First-principles data

tetragonal Y-Rh-Au compound Y<sub>2</sub>RhAu [#123] | r2SCAN meta-GGA | Fermi-level density of states: 0.55 per eV per atom
trigonal mercury cadmium telluride (HgCdTe<sub>2</sub>) [#156], H<sub>i</sub> | HSE06 hybrid DFT | ε(+/0) − E<sub>v</sub>: 0.61 eV | E<sub>c</sub> − ε(+/0): 0.00 eV
cubic nickel zirconium fluoride (NiZrF<sub>6</sub>) [#225], +1.5% biaxial strain in the (001) plane | r2SCAN meta-GGA | average volume per atom: 16.4 Å^3/atom
rhombohedral hafnium nitride (Hf<sub>3</sub>N<sub>2</sub>) [#160] | r2SCAN meta-GGA | absorptive part of the interband relative permittivity at 3 eV: 8.0 | absorptive part of the interband relative permittivity at 5 eV: 7.1